the study of adsorption in HSE06+D4 (starting from r²SCAN+rVV10's structures) gives the (110) surface of TaRuSb [F-43m] (slab: large) an E_ads of NH3 (HSE06+D4) of -1.51 eV.